First-principles data

Calculations on LaPtInGa₂ [P4/nmm, no. 129] with r2SCAN yield a quadrupole coupling size (In) of 187 MHz and a highest NQR line (In) of 31.1 MHz. With MACE-MPA-0 (machine-learned potential), we obtain for Ba2Sr2P2O [I4/mmm] a lowest optical phonon at the zone centre (negative if imaginary) of 55.21 cm⁻¹. With r2SCAN+rVV10, we obtain for non-crystalline Si₃₂Zn₂O₆₆ (remark: a learned potential made the glass; the cells have voids) a Cahill-Pohl minimum thermal conductivity at 300 K of 0.99 W/(m K), a Cahill-Pohl minimum thermal conductivity at high temperature of 1.1 W/(m K), a longitudinal speed of sound of 5.52 km/s and a transverse speed of sound of 3.34 km/s. Calculations on the (101) surface of Y4Ni3Pt [Pm] (ending in half a plane of Y over Y, Y, Ni and Pt) with r2SCAN yield a work function of 2.82 eV. Calculations on AgMg₂GaTe₄ [I4̄2m, no. 121] with HSE06 yield a calculated band gap of 2.18 eV. With r2SCAN, we obtain for Pt3AuSn6 [R-3m] (remark: metallic, and in good metals electrons carry most of the heat) a bulk over shear modulus of 3.81, a longitudinal sound speed of 3.54 km/s, a transverse sound speed of 1.56 km/s, a mean sound speed of 1.76 km/s, a Debye temperature of 187 K and a minimum lattice thermal conductivity of 0.47 W/(m K). With r2SCAN, we obtain for CaSn(CO₃)₂ [P1̄, no. 2] a magnetic moment of 0.00 μB/atom. Calculations on Ge₃Te₂Se [P3̄m1, no. 164] with r2SCAN+rVV10 yield a bulk modulus of 59 GPa. Calculations on Sc₃InO₂ [Pmmn, no. 59] with r2SCAN yield a resistivity times mean free path along worst axis of 85.2 ×10⁻¹⁶ Ω m². With r2SCAN, we obtain for BaSrGa₃ [Cmcm, no. 63] a mean Bader charge (Ba) of 1.10 e, a mean Bader charge (Sr) of 1.38 e and a mean Bader charge (Ga) of -0.83 e. Calculations on NaYMgWO₆ [P2₁, no. 4] with r2SCAN yield a bulk modulus of 141 GPa. With MS0, we obtain for the (100) facet of LiAgSO₄ [I4̄, no. 82] (10.1-Å-thick slab) a surface ionization energy of 6.81 eV.